Computed values

C<sub>16</sub>H<sub>20</sub>INO<sub>2</sub> (space group P-1, #2)
functional: r2SCAN+rVV10
cell volume V: 764.8 Å³
number of formula units Z: 2
volume per atom: 9.560 Å³